DFT results

According to r²SCAN+rVV10, Br$_{6}$InLiRb$_{2}$ (Fm$\bar{3}$m, #225) has a position of the highest-frequency peak in the bromine NQR spectrum of 98.8 MHz. According to r²SCAN+rVV10, AsCl$_{6}$CuFr$_{2}$ (Fm$\bar{3}$m, #225) has a position of the highest-frequency peak in the chlorine NQR spectrum of 17.7 MHz.